First-principles data

Within DFT-LDA, TiAs2O6ClF (P3) (remark: doubtful: it relaxed to a cell whose proportions differ from the given one's by over 8%) is found to have a ΔE_mix vs. P3̄ TiAs₂O₆F₂ and P3̄ TiAs₂O₆Cl₂ of -0.326 meV per atom and a highest Γ-point phonon frequency of the simulation cell of 884.3 1/cm.